RuNi4Al5 (P4/m)
functional: r2SCAN
remark: doubtful: it includes the strain energy of another functional's geometry
heat of formation: -0.7 eV/atom

AgZn2InS4 (I-42m), N-on-S substitution, in the growth limit that most favours this defect
functional: r2SCAN with HSE06 band edges
defect formation energy E^f for a mid-gap Fermi level: 3.22 eV

Y5Ir2Ag2 (Cmce)
functional: r2SCAN
first-neighbor distance r(Ir–Ir): 2.77 Å
minimum Y–Ir interatomic distance: 2.87 Å
minimum Y–Ag interatomic distance: 3.07 Å

ZrMnCo2Ir2Al2 (P-4m2)
functional: r2SCAN
bulk modulus B0: 195 GPa

V6Si5 (011)/Sn (101)
functional: r2SCAN+rVV10
work of separation: 2.00 J m⁻²
minimum distance across the interface d_min: 2.60 Å
CPD: -0.20 eV

SnSbBS4 (P21)
functional: r2SCAN and r2SCAN+rVV10
optical permittivity ε_opt: 7.19
ε_ion: 16.4
refraction index: 2.68
birefringence: 0.563
normal-incidence reflectivity from ε∞: 0.208
electronic polarizability αe: 26.3 Å³ per formula unit

CaV2O6 (Pmn21)
functional: HSE06
theoretical band gap: 4.0 eV

AuScSnSeS2 (Cmcm)
functional: r2SCAN
number of 4p electrons per selenium atom in filled states: 4.6
Se 4p-band center vs. VBM (occupied states): -3.42 eV
number of 3p electrons per sulfur atom in filled states: 4.8
S 3p-band center vs. VBM (occupied states): -3.23 eV